Calculations on rhodochrosite (manganous carbonate) in R3̄c with r2SCAN yield a cell volume (hexagonal axes) of 306.0 Å³ and a number of formula units Z of 6.
Calculations on Sc₃CoAl₄ in Im3̄m with LDA yield a unit cell volume (16 atoms) of 264.1 Å³.
Calculations on K₁₂BaY₁₃BiS₂₅ in P1 with r2SCAN yield a conventional cell volume of 1369 Å³ and a number of atoms in the cell of 52.
With PBEsol, we obtain for Ba₂ScNbO₆ in Amm2 a unit cell volume (20 atoms) of 278.0 Å³.
Calculations on ScHfNi in Fmmm with PBE yield a unit-cell volume of 441.1 Å³ and a number of formula units Z of 8.
With PBEsol, we obtain for tantalum monophosphide (TaP) in I4₁md a volume of the conventional unit cell (Z = 4) of 123.5 Å³.
Calculations on WRh₂ in Cmcm with mBEEF yield a cell volume of 167.4 Å³ and a number of atoms in the cell of 12.
With r²SCAN+rVV10, we obtain for PtIrTe₃ in R3̄m a unit cell volume (hexagonal axes, Z = 6) of 712.2 Å³.
With PBE, we obtain for rutile GeO2 in P42/mnm a unit cell volume (6 atoms) of 58.93 Å³.
Calculations on tetragonal chromium monoboride in I4₁/amd with PBEsol yield a unit cell volume of 130.0 Å³ and a number of formula units Z of 8.
Calculations on rosiaite-type lead metaantimonate with PBEsol yield a volume of the conventional unit cell (Z = 1) of 132.2 Å³ and a volume per atom of 14.69 Å³.
With HSE06, we obtain for jacobsite (manganous ferrite) a cell volume (Z = 8) of 616.0 Å³.
Calculations on FeSi-type osmium monosilicide in P2₁3 with MACE-MPA-0 (machine-learned potential) yield a unit-cell volume of 107.6 Å³ and a number of formula units Z of 4.
Calculations on FeTi₄Sn₃O₁₆ in C2/m with r²SCAN+U yield a conventional cell volume of 530.9 Å³ and a number of atoms in the cell of 48.
With LDA, we obtain for BaMgSn in P4/nmm a volume of the unit cell (Z = 2) of 184.7 Å³.
With r2SCAN, we obtain for Sc₂Al₃Ge in R3̄m a cell volume (hexagonal axes) of 317.0 Å³, a number of formula units Z of 3 and a volume per atom of 17.61 Å³.